{"formula": "nickel gallium sulfide", "sg": "C2, no. 5", "xc": "r²SCAN shifted to the HSE06 gap", "calculated absorption threshold measured from the band-gap energy [eV]": 0.56, "optical absorption edge at 10 μm⁻¹ (direct transitions only) [eV]": 2.93, "direct absorption coefficient at 589 nm [per μm]": 0.00, "ideal solar cell efficiency for a 0.5 μm thick absorber with direct absorption only [%]": 9.1}
{"formula": "tetragonal Cu₂CdSnS₄(001)/cubic YN(100) heterointerface", "xc": "r²SCAN+rVV10 with HSE06 band edges", "valence-band edge of Cu₂CdSnS₄ above that of YN [eV]": -0.408, "conduction-band edge of Cu₂CdSnS₄ above that of YN [eV]": -0.403}
{"formula": "H1 Nb1 Te2", "sg": "R3m, no. 160", "xc": "r²SCAN+rVV10", "electron effective mass m* [m_0]": 0.50}
{"formula": "In1 K3 O9 Pu2", "sg": "P3̄m1, no. 164", "xc": "r²SCAN", "E_hull [meV per atom]": 61, "cohesive energy [eV per atom]": 4.84, "mass per unit volume [g/cm^3]": 6.45, "formation energy with SOC [eV per atom]": -2.436}